{"formula": "monoclinic Rb2InH2(BH4)", "sg": "P21/m", "xc": "r2SCANh", "unit cell volume (Z = 2) [Å³]": 375.2}
{"formula": "TaWRu", "sg": "Amm2", "xc": "HSE06", "conventional cell volume [Å³]": 188.9, "number of formula units Z": 4, "volume per atom [Å³]": 15.74}
{"formula": "triclinic Li2Mn5O10", "sg": "P-1", "xc": "r2SCAN+U", "cell volume [Å³]": 174.9, "number of atoms in the cell": 17}
{"formula": "SiIn", "sg": "I-4m2", "xc": "PBE", "unit cell volume [Å³]": 86.59, "number of formula units Z": 2, "volume per atom [Å³]": 21.65}